Calculated properties

DFT (r2SCAN) run on Pd4Sn12Sr [Im-3] finished: reflection dip wavelength λ_dip = 650 nm, reflectance at the dip = 63 %
DFT (r2SCAN) run on Hf2MoRu [P4/mmm] finished: reflection dip wavelength λ_dip = 430 nm, reflectance at the dip = 43 %
DFT (r2SCAN) run on In4NiRuSr2 [Amm2] finished: reflection dip wavelength λ_dip = 500 nm, reflectance at the dip = 43 %
DFT (r2SCAN) run on CuGa2YZn [I-4m2] finished: reflection dip wavelength λ_dip = 400 nm, reflectance at the dip = 42 %
DFT (r2SCAN) run on Sc4Ni2IrCu [R-3m] finished: reflection dip wavelength λ_dip = 400 nm, reflectance at the dip = 31 %
DFT (r2SCAN) run on Ba4Cu3Pt [Pmm2] finished: reflection dip wavelength λ_dip = 480 nm, reflectance at the dip = 41 %
DFT (r2SCAN) run on Ta2SiC [P63/mmc] finished: reflection dip wavelength λ_dip = 730 nm, reflectance at the dip = 52 %
DFT (r2SCAN) run on ordered NiIn0.5Al0.5 [P4/mmm] finished: reflection dip wavelength λ_dip = 640 nm, reflectance at the dip = 39 %